DFT results

When the point defect N_S in CuMg2InS4 [No. 121] is calculated with DD-RSH-CAM (remark: further charges may be stable), the acceptor ionization energy (0/-1) is 2.43 eV and the charge-state transition level (0/-1) under the CBM is 0.90 eV.

We ran HSE06 hybrid DFT on the point defect Y_In in In2O3 glass (site-to-site average) (remark: this method failed its lab check; a learned potential made the glass; the carrier often lies away from the defect) and found that its charge-state transition level (+1/0) referenced to the VBM is 0.63 eV and its donor ionization energy (+1/0) is 1.49 eV.

We ran r2SCAN with HSE06 band edges on the point defect Ge_Al in C54 RuAl2 and found that its charge-state transition level (+1/0) referenced to the VBM is 0.58 eV and its donor ionization energy (+1/0) is 0.01 eV.

We ran r2SCAN with HSE06 band edges on the point defect Mg_i in MgTi2O2(PO4)2 [No. 14] (remark: further charges may be stable) and found that its charge-state transition level (+2/+1) referenced to the VBM is 3.41 eV and its charge-state transition level (+2/+1) under the CBM is 1.66 eV.

We ran DD-RSH-CAM on Sn vacancy in Ta2RuPtSn2 [I-42d] and found that its charge-state transition level (-1/-2) referenced to the VBM is 0.81 eV, its charge-state transition level (-1/-2) under the CBM is 0.46 eV, its charge-state transition level (-2/-3) referenced to the VBM is 1.09 eV, its charge-state transition level (-2/-3) under the CBM is 0.17 eV, its charge-state transition level (-3/-4) referenced to the VBM is 1.22 eV and its charge-state transition level (-3/-4) under the CBM is 0.04 eV.

When the point defect Va_O in LaY3O6 [No. 5] (direct coordinates 0.11 0.4 0.7, Wyckoff symbol 4c) is calculated with HSE06 hybrid DFT (remark: further charges may be stable), the charge-state transition level (+2/+1) referenced to the VBM is 3.03 eV, the charge-state transition level (+2/+1) under the CBM is 2.16 eV, the charge-state transition level (+1/0) referenced to the VBM is 4.07 eV and the donor ionization energy (+1/0) is 1.12 eV.

When the point defect Si_Ga in Sc3GaTe6 [No. 36] is calculated with r2SCAN+rVV10 with HSE06 band edges, the charge-state transition level (+1/-1) referenced to the VBM is 0.77 eV and the charge-state transition level (+1/-1) under the CBM is 0.28 eV.

When the point defect Va_O in double perovskite Ca2ScSbO6 (4e site (0.36, 0.21, 0.05)) is calculated with HSE06 hybrid DFT (remark: further charges may be stable), the charge-state transition level (+2/0) referenced to the VBM is 2.91 eV and the charge-state transition level (+2/0) under the CBM is 2.87 eV.

When Si_Hf–F_O in HfO2 [No. 29] is calculated with HSE06 hybrid DFT (remark: some electrons of F_O–Si_Hf(-2) may be the host's own; some electrons of F_O–Si_Hf(-3) may be the host's own), the charge-state transition level (-2/-3) referenced to the VBM is 5.60 eV and the charge-state transition level (-2/-3) under the CBM is 0.49 eV.

We ran HSE06 hybrid DFT on As on Se's site in Si2Se [Cmcm] and found that its acceptor ionization energy (0/-1) is 0.45 eV and its charge-state transition level (0/-1) under the CBM is 0.05 eV.

We ran HSE06 hybrid DFT on the point defect Zr_Sm in CsSm(CO3)2 [No. 15] (remark: 4f levels left out) and found that its charge-state transition level (+1/0) referenced to the VBM is 4.30 eV and its donor ionization energy (+1/0) is 1.74 eV.

When Cu_i–Ca_Al in alpha-Al2O3 is calculated with r2SCAN meta-GGA, the charge-state transition level (+2/+1) referenced to the VBM is 0.86 eV and the charge-state transition level (+1/0) referenced to the VBM is 2.35 eV.